compound; space group; functional; remark; Curie Weiss temperature [K]; lab value
Rb₃MnIn₃Br₈; R-3m; r2SCAN+U+rVV10; -; -1.5; -
CaFeCuC; P4/nmm; DFT-r2SCAN; With all its spins parallel, the crystal lies 0.96 meV per spin above this order in r2SCAN, which is far less than in the model. So its spins don't follow the model, and none of these values can be relied on; -135; -
Sr₂HfMoO₆; P2₁/c; r2SCAN+U; -; -16; -
Rb₂AgVBr₆; C2/m; r2SCAN+U+rVV10; -; -0.93; -
Cu5Mn2(PO4)4(OH)2; P-1; r2SCAN+U; -; -28; -
BaCrIO6; P312; DFT-r2SCAN; -; -72; -
BiCuO(AsO₄); P-1; r2SCAN+U; -; -13; -
HfTaMnFe; P4mm; DFT-r2SCAN; -; 294; -
Rb₃GdAs₂S₈; C2/c; r2SCAN+rVV10; -; 1.5; -
MnGa₂S₄; I-42m; DFT-r2SCAN; -; -53; MnGa2S4 (alpha, monoclinic, C2/c): Curie-Weiss temperature -50 K